DFT results

formula	space group	method	result
ordered Sn₀.₅Si₀.₅	I4̄m2	SevenNet-0 (machine-learned potential)	cell volume 88.83 Å³; number of atoms in the cell 4
CeCm(PO4)2	I-4m2	r²SCAN+U	cell volume 317.0 Å³; number of atoms in the cell 24
LaPt₂Al₂	P4/nmm	DFT-r2SCAN	cell volume 195.0 Å³; number of formula units Z 2
wurtzite MgTe	P63mc	MS2	cell volume (Z = 2) 134.9 Å³
Ca₇Bi₂S₁₀	P1	DFT-r2SCAN	cell volume 468.3 Å³; number of atoms in the cell 19
InSb (indium antimonide)	P4/nmm	DFT-PBEsol	cell volume (Z = 2) 110.0 Å³
johannsenite (CaMnSi₂O₆)	-	r²SCAN+U	cell volume 462.8 Å³; number of atoms in the cell 40
LaYO₄	P1	DFT-HSE06	cell volume (12 atoms) 169.9 Å³; volume per atom 14.15 Å³
TaCu₅	P6̄2m	DFT-PBEsol	cell volume (Z = 1) 74.88 Å³
Y₅GaGe₃	Cm	r²SCAN+D3(BJ)-ATM	cell volume (18 atoms) 426.7 Å³
Ta₅Sn	Cmmm	OFR2	cell volume (12 atoms) 218.3 Å³
HfCr₂	Fd3̄m	DFT-r2SCAN	cell volume (Z = 8) 376.8 Å³